With DFT-PBEsol, we obtain for WRuCu$_2$ in Amm2 a cell volume V (16 atoms) of 208.0 Å³.
With r²SCAN+rVV10, we obtain for olivine-type Ca$_2$SiSe$_4$ a unit cell volume of 780.9 Å³ and a number of formula units Z of 4.
With BEEF-vdW, we obtain for CrPt$_4$AuP in P4/mmm a volume of the conventional unit cell (Z = 1) of 112.5 Å³.
With DFT-r2SCAN, we obtain for Mn$_8$Zn$_5$Al$_3$ in I4/mmm a volume of the conventional unit cell of 454.1 Å³ and a number of atoms in the cell of 32.
With r²SCAN+rVV10, we obtain for CaLaAgTe$_3$ in P2$_1$/m a conventional cell volume of 373.6 Å³ and a number of formula units Z of 2.
Calculations on Mg$_2$Zn$_5$Te$_7$ in I$\bar{4}$m2 with DFT-r2SCAN yield a unit cell volume of 840.3 Å³ and a number of formula units Z of 2.
With DFT-r2SCAN, we obtain for Mn$_4$Ir$_4$H in P4/mmm a unit-cell volume of 111.4 Å³, a number of formula units Z of 1 and a volume per atom of 12.38 Å³.
With PET-OMAD-S+D3(BJ) (machine-learned potential), we obtain for Mg$_3$Cd$_3$Se$_4$Te$_2$ in P3m1 a volume of the unit cell (Z = 1) of 338.8 Å³.
With rev-vdW-DF2, we obtain for Pb$_2$HgO$_2$Cl$_2$ in C2/m a unit cell volume (14 atoms) of 307.3 Å³.
With DFT-PBEsol, we obtain for LiGaS$_2$ (lithium gallium sulfide) in P$\bar{4}$m2 a unit cell volume (4 atoms) of 77.73 Å³.
Calculations on Ni2GeSi in Pmn21 with DFT (LDA) yield a volume of the conventional unit cell (8 atoms) of 97.74 Å³ and a volume per atom of 12.22 Å³.
With DFT-HSE06, we obtain for Ca$_2$MgCrO$_6$ in I4/m a conventional cell volume (Z = 2) of 213.5 Å³.
Calculations on BaCu$_2$SnSeS$_3$ in P1 with r²SCAN+rVV10 yield a cell volume (Z = 1) of 193.8 Å³ and a volume per atom of 24.22 Å³.
With DFT-HSE06, we obtain for Li$_2$BaSiO$_4$ (lithium barium orthosilicate) in P6$_3$cm a volume of the unit cell of 602.9 Å³, a number of formula units Z of 6 and a volume per atom of 12.56 Å³.
With DFT-HSE06, we obtain for Au$_2$CuSb$_2$Sn in R3m a cell volume (hexagonal axes) of 417.9 Å³ and a number of formula units Z of 3.
Calculations on MoAl in Cmcm with DFT-r2SCAN yield a cell volume (8 atoms) of 120.9 Å³ and a volume per atom of 15.11 Å³.
With DFT-r2SCAN, we obtain for Ba$_2$ScBiPb$_2$O$_9$ in Cmmm a conventional cell volume of 450.4 Å³ and a number of formula units Z of 2.
Calculations on Ti$_2$TaCo$_3$ in P4/mmm with r²SCAN+rVV10 yield a cell volume V of 78.04 Å³ and a number of atoms in the cell of 6.
Calculations on SrMgSn$_2$Se$_4$ in P2/m with DFT-r2SCAN yield a volume of the unit cell (8 atoms) of 215.8 Å³.
With rev-vdW-DF2, we obtain for Sn$_7$Se$_5$Te$_2$ in R$\bar{3}$m a conventional cell volume (hexagonal axes, Z = 3) of 1252 Å³ and a volume per atom of 29.80 Å³.
Calculations on Ba$_2$FeNbO$_6$ (BFN) in I4/mmm with DFT-PBEsol yield a volume of the unit cell of 264.0 Å³, a number of atoms in the cell of 20 and a volume per atom of 13.20 Å³.
With r²SCAN+U, we obtain for Sr$_2$CuUO$_6$ in P4/mmm a conventional cell volume of 147.4 Å³ and a number of atoms in the cell of 10.
With EAM (force field), we obtain for Pt$_2$Ag$_5$ in C2/m a volume of the conventional unit cell of 222.5 Å³, a number of atoms in the cell of 14 and a volume per atom of 15.89 Å³.
Calculations on Y2Co3NiGe4 in P-4m2 with DFT-r2SCAN yield a cell volume of 158.7 Å³, a number of formula units Z of 1 and a volume per atom of 15.87 Å³.